Fe2Mn3Ni [C2/m] / PBEsol (remark: not the ground state; doubtful) / cell volume per atom 10.3 A^3/atom
CsNa2CuO2 [Pnnm] / HSE06 / calculated energy gap 3.31 eV
BiVO4 [C2] / r2SCAN / shear modulus of elasticity 20.6 GPa / Young's modulus of elasticity 47.6 GPa / ν 0.15 / theoretical density 5.80 g/cc / modulus of hydrostatic compression 21.5 GPa / A^U 3.2 [observed: BiVO4 (C2/c): bulk modulus 150 GPa; BiVO4 (pucherite, Pbcn): density 6.69 g/cm³]
Cu2CdGeSe2S2 [Fmm2], Nd-on-Cd substitution, at the allowed chemical potentials that minimize its formation energy / r2SCAN with HSE06 band edges / energy of formation for net charge +1 with the electron chemical potential at the VBM 0.70 eV / energy of formation for net charge 0 with the electron chemical potential at the VBM 1.91 eV / energy of formation for net charge -1 with the electron chemical potential at the VBM 3.53 eV
Sb2Te3 (0001)/SrS (100) / r2SCAN+rVV10 / ideal work of separation (W_sep) 0.32 J/m² / smallest cross-interface atomic separation 3.53 Å / interfacial dipole 0.36 eV
ThP2 [Pnma] / r2SCAN / cell volume per atom 22.0 A^3/atom
TiGe2/InGaAs2 (110) metal-semiconductor junction / r2SCAN with HSE06 band edges (remark: this method failed a lab check: a barrier's change between two contacts on one III–V crystal; this method failed a lab check: a barrier's change between two nitrides or other such compounds on Si or Ge) / E_c − E_F at the interface 0.00407 eV / E_F − E_v at the interface 0.515 eV
wolframite InTaO4, In antisite on the Ta site / r2SCAN with HSE06 band edges (remark: further charges may be stable) / zero-phonon line energy E_ZPL for capture of an electron by the defect with charge -1 3.50 eV / reorganisation energy λ for electron capture by a centre of charge -1 1.08 eV / mean phonon energy ħω for electron capture at q = -1 51 meV / Huang–Rhys factor S (lower bound, electron capture, q = -1) 21.3 / classical activation energy for non-radiative electron capture by a centre of charge -1 1.37 eV / vertical emission energy for radiative electron capture by the -1 state 2.43 eV
YScO3 (001)/LaInO3 (100) heterostructure / r2SCAN+rVV10 with HSE06 band edges / valence-band edge of YScO3 above that of LaInO3 -0.26 eV / conduction-band edge of YScO3 above that of LaInO3 1.69 eV
Mn4Co3 [R-3] / r2SCAN / stiffness matrix element C11 322 GPa / stiffness matrix element C12 98.8 GPa / stiffness matrix element C13 86.9 GPa / stiffness matrix element C33 336 GPa / stiffness matrix element C44 94.0 GPa / stiffness matrix element C14 -13.7 GPa
Mg3Rh2PtZn3 [P-62m] / r2SCAN / Rh 4d PDOS at E_F (states/eV/Rh atom) 0.43 / Pt 5d PDOS at E_F (states/eV/Pt atom) 0.10 / Zn 3d PDOS at E_F (states/eV/Zn atom) 0.008
Ti5In [Cmmm] / r2SCAN / maximum ρλ over the transport axes 39.8 ×10⁻¹⁶ Ω m²
TaTe2Br6 [P-1] / r2SCAN+rVV10 / Pugh's ratio B/G 2.04 / compressional wave velocity 2.08 km/s / speed of sound (transverse waves) 1.13 km/s / Debye sound velocity v_D 1.26 km/s / T_Debye 118 K / minimum lattice thermal conductivity κ_min 0.24 W/m·K
ZnSnP2 (110)/AlP (110) / r2SCAN+rVV10 / ideal work of adhesion 2.11 J/m² / min. cross-interface atomic distance 2.34 Å / interfacial dipole 0.03 eV
Ag2HgSnBr6 [R3] / r2SCAN+rVV10 / EFG V_zz (Sn) 1.45 ×10²¹ V/m² / asymmetry parameter of the electric field gradient at Sn 0.00
EuNi(OH)2Cl2 [P3m1] / HSE06 / magnitude of the largest Eu magnetic moment within atomic spheres 6.68 μ_B / magnitude of the largest Ni magnetic moment within atomic spheres 1.74 μ_B / magnitude of the largest Cl magnetic moment within atomic spheres 0.10 μ_B
Mn2BiTe [P-6m2], neutral Bi antisite on the Mn site, 32-atom simulation cell / PBEsol / mean radial displacement of the defect's first coordination shell (positive outward) 0.209 Å / greatest distance moved by any host atom 0.292 Å
NaAu2 [Fd-3m] / r2SCAN / L* (CIELAB colour) 81 / CIELAB a* (+ red, − green) 17 / CIE b* 8 / C* 18
Fe6Co [R-3m] / r2SCAN / cell volume per atom 11.5 A^3/atom
KAg3TiS4 [P-43m] / HSE06 / calculated energy gap 2.49 eV
NiPdTe3 [Pm] / r2SCAN / EFG V_zz (Ni) 0.91 ×10²¹ V/m² / asymmetry parameter of the electric field gradient at Ni 0.57 / abs(C_Q) for Ni 3.57 MHz / highest Ni NQR frequency 1.88 MHz / EFG V_zz (Pd) -1.24 ×10²¹ V/m² / asymmetry parameter of the electric field gradient at Pd 0.64
MnFe3Pd4 [P4mm] / r2SCAN / bulk modulus B 161 GPa
K2CoCr4O14·2H2O [P-1] / r2SCAN+U / energy above the convex hull 2 meV/atom / theoretical density 2.78 g/cc
RbPb2PuCl8 [Pmmm] / r2SCAN+rVV10 / shortest Pu–Cl distance 2.81 Å / shortest Pb–Cl distance 2.85 Å / shortest Rb–Cl distance 3.14 Å